HISS gives Au5Ag [P-6m2] a volume of the unit cell (6 atoms) of 105.6 Å³.